Calculated properties

Rb2Au2PaTe4 (C2/m); r2SCAN+rVV10; total spin moment 0.00 μB/formula unit
Na3Al2As3 (Cmcm); r2SCAN; total spin moment 0.00 μB/formula unit